Computed values

* SnPuK2Te4 (P2/m, no. 10): r²SCAN+rVV10 unit cell volume (8 atoms) 286.7 Å³
* 15R-ZnS: PBE unit cell volume (hexagonal axes, Z = 15) 605.7 Å³, volume per atom 20.19 Å³
* galena (PbS) (Fm-3m): LAK volume of the unit cell (Z = 4) 227.1 Å³
* SnTiSr2O6 (P4mm, no. 99): LDA unit cell volume (Z = 1) 122.5 Å³, volume per atom 12.25 Å³
* Ti2SSeTe2 (Pm): optB88-vdW unit-cell volume 148.8 Å³, number of atoms in the cell 6
* Cd2ZnSeS2 (Cmc21): r²SCAN unit-cell volume (24 atoms) 585.2 Å³
* CH4N2O (P4/nmm, no. 129): rev-vdW-DF2 unit cell volume 141.7 Å³, number of atoms in the cell 16, volume per atom 8.855 Å³
* BiTlRb2F6 (P21/c, no. 14): r²SCAN cell volume V 430.6 Å³, number of formula units Z 2
* CuLaBaO4 (I4mm, no. 107): r²SCAN unit cell volume 196.4 Å³, number of formula units Z 2
* CaGeTe2 (Pm, no. 6): HSE06 conventional cell volume (4 atoms) 124.0 Å³
* quartz (SiO2) (P3121, no. 152): PBEsol cell volume V (9 atoms) 115.5 Å³
* InAlS2 (C2/m): SevenNet-0 (machine-learned potential) cell volume V 440.8 Å³, number of formula units Z 4
* AgCs2ICl6 (I4/mmm, no. 139): r²SCAN+rVV10 unit cell volume (Z = 2) 651.6 Å³
* ScTiAu4Ga2 (P4/mmm): r²SCAN volume of the conventional unit cell (8 atoms) 136.9 Å³, volume per atom 17.11 Å³
* NaCl-type BaO: AM05 unit cell volume 169.4 Å³, number of formula units Z 4, volume per atom 21.17 Å³
* V2Cd2O7 (C2/m, no. 12): PBE unit-cell volume 321.5 Å³, number of formula units Z 2
* Sr3WO6 (P21/c): r²SCAN unit cell volume (Z = 2) 295.2 Å³
* vulcanite CuTe (Pmmn, no. 59): revPBE (remark: it relaxed far from the starting structure) conventional cell volume 139.9 Å³, number of formula units Z 2, volume per atom 34.98 Å³
* Al2ZnNiIr2Nb3 (Amm2, no. 38): PBEsol cell volume (Z = 2) 267.9 Å³
* HgZn2AgMg2 (C2/m, no. 12): PET-MAD-S 1.6 (machine-learned potential) conventional cell volume (Z = 2) 216.4 Å³, volume per atom 18.03 Å³
* AlCO2N (C2/c, no. 15): r²SCAN volume of the conventional unit cell (Z = 8) 377.2 Å³
* MgCs2Ge3Se8 (P212121, no. 19): revTPSS unit cell volume 1884 Å³, number of atoms in the cell 56, volume per atom 33.64 Å³
* ordered KI0.5Br0.125Cl0.375 (R-3m, no. 166): r²SCAN+rVV10 volume of the unit cell (hexagonal axes) 1771 Å³, number of atoms in the cell 48
* GaInTe (P3m1, no. 156): PBEsol unit cell volume (Z = 1) 78.74 Å³
* TiHfGe2 (R-3m, no. 166): PBE volume of the unit cell (hexagonal axes) 225.3 Å³, number of formula units Z 3
* ordered Mg2Ge0.5Si0.5O4 (P3m1, no. 156): r²SCAN conventional cell volume 149.1 Å³, number of atoms in the cell 14, volume per atom 10.65 Å³
* β-CuSCN (P63mc, no. 186): r²SCAN+rVV10 conventional cell volume 133.1 Å³, number of formula units Z 2, volume per atom 16.64 Å³
* Zn3SSe2 (Immm, no. 71): BEEF-vdW cell volume (Z = 2) 227.3 Å³
* HgLi2GeS2Te2 (Fmm2, no. 42): MACE-MPA-0 (machine-learned potential) unit cell volume (32 atoms) 874.1 Å³
* NbCr3Cu2S8 (C2, no. 5): r²SCAN unit cell volume (Z = 2) 491.4 Å³
* Hf3SeS (Cmcm, no. 63): HSE06 cell volume (Z = 4) 416.7 Å³
* TiZrS4 (P2/m, no. 10): r²SCAN+D4 cell volume 128.0 Å³, number of formula units Z 1, volume per atom 21.33 Å³